Computed values

SrVMnP2 (I-4m2) | DFT (r2SCAN) | bulk modulus: 64 GPa
HgGaAlGeAs4 (I-4), bands: hse06, direction: fastest, kelvin: 300, field: 32, length: 50 | ensemble Monte Carlo (on r²SCAN's valleys corrected by HSE06) | maximum drift velocity of electrons: 2.37 10⁷ cm/s | field at which electrons reach 90% of their maximum velocity: 2.1 kV/cm | field at the electrons' peak velocity: 3.0 kV/cm | fall of the electrons' velocity between the field of its maximum and twice that field: 26 % | drift velocity of electrons at 32 kV/cm: 0.90 10⁷ cm/s | mean energy of electrons at 32 kV/cm: 0.728 eV
MgV6Cu7 (C2/m) | DFT (r2SCAN) | bulk modulus: 134 GPa
silver(001) coating on calcium oxide (001) (rock salt structure) | r²SCAN+rVV10 | spacing: 2.80 Å
CsErMnCl6 (P312) | r²SCAN+U+rVV10 | effective density of valence states at 300 K: 7.8e+20 per cm³ | distance to the next valence band of its spin: 0.00 eV | distance to the valence top of the other spin: 1.05 eV
MgZrPt (Pnma) | DFT (r2SCAN) | states at Fermi level with spin-orbit coupling: 0.52 per eV per atom | cohesive energy with spin-orbit coupling: 5.01 eV/atom
L21 Co2TiGe | DFT (r2SCAN) | volume: 12.2 Å³ per atom
Sn2As2Te5 (P3m1), P3m1 order with 36% unlike pairs | rev-vdW-DF2 | density of states within about 0.4 eV of the Fermi level: 0.208 states/eV per atom | energy relative to the P-3m1 order with 29% unlike pairs: 3.714 meV/atom
Sr6GaN5 (P6_3/mcm) | DFT (r2SCAN) | energy of formation: -0.76 eV per atom
LaSb3O9 (Cmcm), conduction electrons | r²SCAN+SOC | Seebeck coefficient at 600 K (doping 1e+18 per cm³): -458 μV/K | Seebeck coefficient at 600 K (doping 1e+19 per cm³): -264 μV/K | Seebeck coefficient at 600 K (doping 1e+20 per cm³): -102 μV/K
K3Ca2RuO6 (C2/m), temperature: 600 K | DFT (r2SCAN) | lattice thermal conductivity: 2.7 W/(m K) | isotopically pure lattice thermal conductivity: 2.7 W/(m K) | lattice thermal conductivity in 100 nm grains: 2.3 W/(m K) | lattice thermal diffusivity: 1.0 mm²/s | isochoric heat capacity: 2.70 MJ/(m³ K) | heat capacity weighted anharmonic linewidth percent of frequency: 4.1
Zr4In2N(001) (I4_1/amd) | DFT (r2SCAN) | work function: 3.88 eV